At the r2SCAN meta-GGA level, InGa14Sn in Amm2 shows a 4p orbital population per Ga atom (occupied states) of 1.9, a centre of gravity of the occupied Ga 4p states with respect to the Fermi energy of -3.91 eV, a 5s orbital population per Sn atom (occupied states) of 1.4, a centre of gravity of the occupied Sn 5s states with respect to the Fermi energy of -6.72 eV, a 5p orbital population per Sn atom (occupied states) of 2.2 and a centre of gravity of the occupied Sn 5p states with respect to the Fermi energy of -3.32 eV.
At the r2SCAN meta-GGA level, Co2ZnAl in P4/mmm shows a Zn quadrupolar coupling magnitude of 0.460 MHz, a max. NQR freq. (Zn) of 0.138 MHz and a V_zz(Al) of -0.03 ×10²¹ V/m².
At the r2SCAN shifted to the HSE06 gap level, rhombohedral LaGaO3 in R-3c shows an energy at which direct absorption first reaches 1 per micrometre of 5.66 eV, a theoretical onset energy in excess of the band gap E_g of 0.19 eV, an energy at which direct absorption first reaches 10 per micrometre of 6.24 eV, a 589 nm absorption coefficient due to k-conserving transitions of 0.00 per μm and an ideal solar cell efficiency η (thickness L = 0.5 μm, direct absorption) of 0.0 %.
According to r2SCAN meta-GGA, NiCu2Sn4 in C2/m has a mean atomic volume of 18.9 Å3/atom.